First-principles data

r²SCAN run on CrFe2GaN (space group C2/m, No. 12) finished: conventional cell volume (10 atoms) = 116.1 Å³
AM05 run on CuZn2AlS4 (space group I-4, No. 82) finished: unit-cell volume (Z = 2) = 298.6 Å³
SevenNet-l3i5 (machine-learned potential) run on ordered PtRuGe0.5Si0.5 (space group R3m, No. 160) finished: unit-cell volume (hexagonal axes, 36 atoms) = 574.7 Å³
PBEsol run on HfSnGeSi3N8 (space group Pm, No. 6) finished: volume of the conventional unit cell = 174.7 Å³, number of formula units Z = 1, volume per atom = 12.48 Å³
HSE06 run on Au2CdGeTe4 (space group I-42m, No. 121) finished: conventional cell volume = 505.6 Å³, number of formula units Z = 2, volume per atom = 31.60 Å³
PET-OMAD-S (machine-learned potential) run on rocksalt CdTe (space group Fm-3m, No. 225) finished: unit cell volume (Z = 4) = 215.4 Å³
HISS run on Pd5Pt (space group P4/mmm, No. 123) finished: volume of the conventional unit cell (Z = 1) = 89.52 Å³, volume per atom = 14.92 Å³
BEEF-vdW run on hauerite (MnS2) (space group Pa-3, No. 205) finished: unit cell volume (Z = 4) = 228.0 Å³
PBEsol run on Ge6SSe3Te2 (space group Pmm2, No. 25) finished: volume of the conventional unit cell (Z = 1) = 275.9 Å³
r²SCAN run on NdCoSi3 (space group I4mm, No. 107) finished: cell volume (10 atoms) = 162.3 Å³
r²SCAN run on NaMnSb (space group P4/nmm) finished: unit cell volume = 147.9 Å³, number of formula units Z = 2, volume per atom = 24.65 Å³
r²SCAN run on LaRhPdSn2 (space group P2_1/m, No. 11) finished: unit cell volume (10 atoms) = 223.5 Å³